Calculated properties

Task: estimate the SOGGA result for AlC<sub>4</sub>Ga<sub>2</sub>GeTa<sub>8</sub> (Imm2, #44) (remark: doubtful: it includes the strain energy of another functional's geometry).
Answer: alloy formation enthalpy from the P-6m2 parent compounds Ta<sub>4</sub>GaAlC<sub>2</sub> and Ta<sub>4</sub>GaGeC<sub>2</sub> 8.020 meV per atom